Task: estimate the r2SCAN+U shifted to the HSE06 gap result for AgBiNiF6 (P-31c).
Answer: RI (long-wavelength limit) 1.66, clamped-ion dielectric permittivity ε(∞) 2.77, RI at 589 nm 1.69, static electronic birefringence 0.055, birefringence Δn at 589 nm 0.056 and V_d 39

Q: What does r²SCAN give for CuPS3 (C2/m, monoclinic)?
A: The valence-band hole effective mass at an angle of 4° to the reciprocal axis a* is 1.4 m_0, the effective mass of holes at 4° to the c-axis is 2.0 m_0 and the hole eff. mass (b direction) is 4.2 m_0.

Q: What does r²SCAN give for RhAgF4 (P21/c, monoclinic)?
A: The E(VB) − E(VB−1) is 0.44 eV.

Q: What does r²SCAN give for BiLaO2Se (Cmcm, orthorhombic)?
A: The net spin moment is 0.0 Bohr magnetons per atom.

Task: estimate the r2SCAN+rVV10 result for the (211) surface of MgGeBi2 (I-42d).
Answer: surface energy 0.5 J/m2

Q: What does r2SCAN+SOC give for Nb2Co2Ga (P4/mbm)?
A: The m_L(Co) with spins along the c direction is 0.039 μ_B, the orbital moment of Nb for a-axis magnetisation is 0.000 μ_B and the orbital moment of Co for a-axis magnetisation is 0.040 μ_B.

Q: What does r2SCAN+U shifted to the HSE06 gap give for Sc3CrO6 (R-3)?
A: The threshold energy for direct absorption of 1 per micrometer is 5.03 eV, the calculated energy difference ΔE (absorption onset minus band gap) is 0.24 eV, the threshold energy for direct absorption of 10 per micrometer is 6.48 eV, the α_direct at λ = 589 nm is 0.00 per μm and the maximum theoretical PV efficiency for a 0.5-micrometer-thick absorber (direct absorption only) is 0.0 %.

Q: What does GGA-PBEsol give for a (001) slab of Sn2Ag2Ba3 (~8 Å thick, indexed on the ordered crystal's axes, outermost Sn replaced by Pb)?
A: The work function φ is 2.8 eV.

Task: estimate the r²SCAN result for Cu3La (Pmmn, orthorhombic).
Answer: real part ε_1 of the complex permittivity for 633 nm light -9.7 and ε_2 at 633 nm 12

Q: What does r2SCAN+rVV10 with HSE06 band edges give for calcium oxide (100) (Fm-3m) covered by barium stannate (100) (Pm-3m)?
A: The valence band offset of BaSnO3 with respect to CaO is -0.674 eV and the conduction band offset of BaSnO3 with respect to CaO is -3.40 eV.

Q: What does r2SCAN with HSE06 band edges give for P at the N position in cubic ScN (under the most favorable growth conditions for the defect)?
A: The formation energy with the Fermi level at midgap is 2.87 eV.

Q: What does MACE-MPA-0 (machine-learned potential) give for PtIrSi2 (Pmc21, orthorhombic) (superlattice, 1/1 stacking)?
A: The volume is 15 Å³ per atom.

Q: What does r2SCAN+rVV10 give for CdCaCsI5 (C2/c, monoclinic)?
A: The volume is 46 Å³ per atom.

Task: estimate the r²SCAN result for Cr6CN2 (P-31m).
Answer: C11 336 GPa, C12 70.6 GPa, C13 99.8 GPa, C33 325 GPa, C44 141 GPa and C15 -10.4 GPa

Task: estimate the r2SCAN+SOC result for electrons in Ba3MgGe2 (Ibam) (remark: The undoped crystal's own electrons and holes change the coefficient by 10 μV/K or more up to 10¹⁹ per cm³ at 600 K and up to 10²⁰ at 900 K, and the second set's often at heavier doping and lower temperature too. Those values hang on the gap, and on giving electrons and holes the same relaxation time. r2SCAN usually makes a gap too narrow. HSE06 gives these bands a gap of 0.46 eV).
Answer: max. power factor/τ (Seebeck magnitude ≥ 100 μV/K, T = 300 K) 2.7 ×10¹⁰ W/(m K² s) and max. power factor/τ (Seebeck magnitude ≥ 100 μV/K, T = 600 K) 19 ×10¹⁰ W/(m K² s)

Q: What does r2SCAN shifted to the HSE06 gap give for BiNdO4 (P2/c, monoclinic) (remark: 4f levels left out)?
A: The calculated energy difference ΔE (absorption onset minus band gap) is 0.10 eV, the threshold energy for direct absorption of 10 per micrometer is 2.95 eV, the α_direct at λ = 589 nm is 0.00 per μm and the maximum theoretical PV efficiency for a 0.5-micrometer-thick absorber (direct absorption only) is 15.6 %.